## Sc2GeC in P63/mmc
LDA results
cell volume V: 126.0 Å³
number of formula units Z: 2

## Be7HgS5Se3 in P3m1
WC results
cell volume V: 263.3 Å³
number of atoms in the cell: 16

## 2H-AlP
LDA results
cell volume V: 80.63 Å³
number of formula units Z: 2

## Re2SSe3 in P-3m1
r2SCAN+D3(BJ) results
remark: doubtful: it relaxed to a cell whose proportions differ from the given one's by over 8%
cell volume V (12 atoms): 238.1 Å³